| formula | space group | theory | unit cell volume [Å³] | number of atoms in the cell |
|---|---|---|---|---|
| C | Fd3̄m, No. 227 | PET-OMat-S (machine-learned potential) | 45.64 | 8 |